Calculated properties

| formula | symmetry | method | result |
|---|---|---|---|
| tetragonal NbWMo2 | #123 | PBEsol | lowest optical-branch frequency at the BZ center (negative for an imaginary mode) 151.1 cm⁻¹; direction-averaged CLTE at 300 K 4.902 10⁻⁶/K; CTE perpendicular to c at 300 K 4.825 10⁻⁶/K; linear thermal expansion coefficient parallel to the c axis at 300 K 5.055 10⁻⁶/K; overall Grueneisen parameter (T = 300 K) 1.604; Cp (300 K) 94.80 J/(mol K) |
| tetragonal MgAg2SiS4 | #111 | PBEsol | lowest optical-branch frequency at the BZ center (negative for an imaginary mode) 27.79 cm⁻¹; direction-averaged CLTE at 300 K 3.749 10⁻⁶/K; overall Grueneisen parameter (T = 300 K) 0.437; Cp (300 K) 176.80 J/(mol K); S(298.15 K) 258.00 J/(mol K) |